DFT results

With PET-MAD-S 1.6 (machine-learned potential), we obtain for tetragonal ordered Sc₀.₂₅Ga₀.₅Al₀.₂₅N in #111 a unit-cell volume (8 atoms) of 95.03 Å³.
Calculations on tetragonal SnSi₂GeO₈ in #115 with PBE+U yield a unit cell volume of 252.8 Å³ and a number of formula units Z of 1.
With HSE06+D3, we obtain for orthorhombic CI₂Se₄ in #33 a conventional cell volume of 894.3 Å³ and a number of atoms in the cell of 28.
With N12, we obtain for monoclinic Sr₃IrC₃P₂N in #6 a unit cell volume (Z = 2) of 421.1 Å³.
With rVV10, we obtain for rhombohedral In₅N₄ in #166 a volume of the unit cell (hexagonal axes) of 405.4 Å³ and a number of formula units Z of 3.
Calculations on triclinic Fe₂Pd₂Ni₃Pt₃ in #1 with EAM (force field) yield a cell volume (Z = 1) of 127.8 Å³.
Calculations on alpha-BeCl2 in Ibam with r2SCAN+D3(BJ) yield a conventional cell volume of 262.3 Å³, a number of formula units Z of 4 and a volume per atom of 21.86 Å³.
With DFT-HSE06, we obtain for monoclinic Li₂CdSiS₃Te in #8 a cell volume (Z = 2) of 363.2 Å³ and a volume per atom of 22.70 Å³.
With DFT-r2SCAN, we obtain for rhombohedral LiBa₂AgBr₆ in #146 a unit cell volume (hexagonal axes, Z = 3) of 962.4 Å³.
With r2SCAN+rVV10, we obtain for rhombohedral SnCd₄Se₄Te in #160 a cell volume V (hexagonal axes, Z = 3) of 733.1 Å³.
With DFT-r2SCAN, we obtain for PdSe2 in Pa-3 a volume of the conventional unit cell of 242.6 Å³ and a number of formula units Z of 4.
Calculations on cubic lanthanum cerate (La₂Ce₂O₇) in #227 with DFT-r2SCAN yield a volume of the conventional unit cell (Z = 8) of 1400 Å³.
With DFT-r2SCAN, we obtain for Ti3Nb2Mn5 in P4/nmm a volume of the unit cell (20 atoms) of 274.2 Å³.
With SevenNet-l3i5 (machine-learned potential), we obtain for monoclinic Ta₂Ni₇ in #12 a unit cell volume (18 atoms) of 216.6 Å³ and a volume per atom of 12.03 Å³.
Calculations on orthorhombic TaAg in #67 with DFT-r2SCAN yield a unit cell volume (Z = 4) of 141.0 Å³.
Calculations on rhombohedral platinum (Pt) in #166 with PET-OMat-S (machine-learned potential) yield a unit-cell volume (hexagonal axes, 9 atoms) of 141.1 Å³ and a volume per atom of 15.68 Å³.